First-principles data

Tutton salt K2Zn(SeO4)2·6H2O / r2SCAN meta-GGA / magnitude of CQ(Zn): 12.2 MHz / highest Zn NQR frequency: 3.65 MHz / zz component of the Se electric-field-gradient tensor in its principal axis system: -1.65 ×10²¹ V/m² / ηQ(Se): 0.66
La2ScSnO [P4/mmm] / r2SCAN meta-GGA / magnitude of CQ(Sc): 33.1 MHz / highest Sc NQR frequency: 7.09 MHz / zz component of the Sn electric-field-gradient tensor in its principal axis system: -9.72 ×10²¹ V/m² / ηQ(Sn): 0.00 / zz component of the O electric-field-gradient tensor in its principal axis system: -1.15 ×10²¹ V/m² / ηQ(O): 0.00
Ba5Ga6H2 [P-3c1, no. 165] / r2SCAN meta-GGA / magnitude of CQ(H): 0.0036 MHz / highest H NQR frequency: 0.0027 MHz
LiMnH4P4O14 [P-1, no. 2] / r2SCAN+U+rVV10 / magnitude of CQ(Mn): 17.2 MHz / highest Mn NQR frequency: 4.92 MHz
Cu2FeInS4 [I-42m, no. 121] / r2SCAN meta-GGA / magnitude of CQ(S): 9.11 MHz / highest S NQR frequency: 4.58 MHz
Hf3Ru3GeSi2 [P-62m, no. 189] / r2SCAN meta-GGA / magnitude of CQ(Ru): 42.5 MHz / highest Ru NQR frequency: 12.7 MHz / zz component of the Ge electric-field-gradient tensor in its principal axis system: -5.33 ×10²¹ V/m² / ηQ(Ge): 0.00 / magnitude of CQ(Ge): 25.2 MHz / highest Ge NQR frequency: 4.21 MHz
Cs2NaRhBr6 [P-3m1, no. 164] / r2SCAN+rVV10 / magnitude of CQ(Na): 0.786 MHz / highest Na NQR frequency: 0.393 MHz / zz component of the Rh electric-field-gradient tensor in its principal axis system: -0.055 ×10²¹ V/m² / ηQ(Rh): 0.00 / zz component of the Br electric-field-gradient tensor in its principal axis system: 38.9 ×10²¹ V/m² / ηQ(Br): 0.08
K2SrCl4 [Pbam, no. 55] / r2SCAN+rVV10 / magnitude of CQ(Sr): 28.1 MHz / highest Sr NQR frequency: 4.52 MHz
K2BiCrSe4 [P2/m, no. 10] / r2SCAN+rVV10 / magnitude of CQ(Cr): 3.19 MHz / highest Cr NQR frequency: 1.80 MHz
Ca2LaNi [Cmcm, no. 63] / r2SCAN meta-GGA / magnitude of CQ(La): 19.6 MHz / highest La NQR frequency: 3.78 MHz / zz component of the Ni electric-field-gradient tensor in its principal axis system: -9.18 ×10²¹ V/m² / ηQ(Ni): 0.39 / magnitude of CQ(Ni): 36.0 MHz / highest Ni NQR frequency: 18.4 MHz
K2LiBP2O8 [P21/c] / r2SCAN meta-GGA / magnitude of CQ(B): 0.153 MHz / highest B NQR frequency: 0.085 MHz
CePd2Ga [Pnma] / r2SCAN meta-GGA / magnitude of CQ(Ga): 23.5 MHz / highest Ga NQR frequency: 11.7 MHz
CsHoZnTe3 [Cmcm, no. 63] / r2SCAN+rVV10 / magnitude of CQ(Zn): 7.84 MHz / highest Zn NQR frequency: 2.23 MHz
Pd6AlGe [P4/mmm, no. 123] / r2SCAN meta-GGA / magnitude of CQ(Ge): 3.74 MHz / highest Ge NQR frequency: 0.624 MHz
NaClO2 [C2/c, no. 15] / r2SCAN meta-GGA / magnitude of CQ(Cl): 103 MHz / highest Cl NQR frequency: 53.1 MHz / zz component of the O electric-field-gradient tensor in its principal axis system: 24.5 ×10²¹ V/m² / ηQ(O): 0.41 / magnitude of CQ(O): 15.2 MHz / highest O NQR frequency: 4.42 MHz
ZnIn9Bi2 [P4/mmm, no. 123] / r2SCAN meta-GGA / magnitude of CQ(Bi): 110 MHz / highest Bi NQR frequency: 18.3 MHz